| Crystal | Space group | Method | Cell volume (10 atoms) [Å³] | Volume per atom [Å³] |
|---|---|---|---|---|
| ordered Ta₀.₂Nb₀.₈ | C2/m | DFT-PBEsol | 175.4 | 17.54 |